{"formula": "Ti2GeO6", "sg": "P42/mnm", "xc": "hybrid DFT (HSE06)", "total spin moment [μB/formula unit]": 0.00}
{"formula": "normal spinel zinc iron oxide", "xc": "r2SCAN+D4", "remark": "in its own antiferromagnetic order", "total spin moment [μB/formula unit]": 0.00}
{"formula": "orthorhombic Sn4AgCs3", "sg": "Ama2", "xc": "DFT (PBE)", "magnetic moment [μB per formula unit]": 0.00}
{"formula": "tetragonal ZrP2O6S", "sg": "I-42d", "xc": "r2SCAN+rVV10", "total magnetic moment per formula unit [μB]": 0.00}
{"formula": "tetragonal CoIr3", "sg": "I4/mmm", "xc": "mBEEF", "net moment per formula unit [μB]": 2.32}
{"formula": "Eu8O9Br2", "sg": "P-3m1", "xc": "DFT (PBE)", "total spin moment [μB/formula unit]": 0.00}
{"formula": "cubic MnLi6Cl8", "sg": "Fm-3m", "xc": "DFT (r2SCAN)", "remark": "other calculations of this phase find no net moment", "total spin moment per formula unit [μB]": 5.00}
{"formula": "orthorhombic Nb2AlScTe6", "sg": "Pnma", "xc": "r2SCAN+rVV10", "magnetic moment [μB/formula unit]": 0.00}
{"formula": "orthorhombic CoNiMg2Sb2", "sg": "Ibam", "xc": "DFT (PBEsol)", "remark": "another spin order may be lower", "total magnetization [μB per formula unit]": 0.88}
{"formula": "scheelite hafnium germanate", "xc": "DFT (r2SCAN)", "total magnetic moment [μB/formula unit]": 0.00}
{"formula": "orthorhombic TaCoBa4O8", "sg": "Cmmm", "xc": "r2SCAN+U", "magnetic moment [μB per formula unit]": 0.00}
{"formula": "monoclinic V2TiNaO6", "sg": "Cm", "xc": "DFT (r2SCAN)", "remark": "another spin order may be lower", "total spin moment [μB/formula unit]": 3.0}
{"formula": "monoclinic CuNi2Co3", "sg": "C2/m", "xc": "DFT (PBEsol)", "remark": "another spin order may be lower", "magnetic moment [μB/formula unit]": 5.90}
{"formula": "trigonal Li24B3As3P8O32", "sg": "P321", "xc": "r2SCAN+rVV10", "total magnetization [μB per formula unit]": 0.00}
{"formula": "trigonal VHfWO6", "sg": "P312", "xc": "DFT (PBEsol)", "remark": "not the ground state", "magnetic moment [μB per formula unit]": 2.92}
{"formula": "monoclinic Tc2Na3O6", "sg": "C2/m", "xc": "DFT (r2SCAN)", "magnetic moment [μB per formula unit]": 0.00}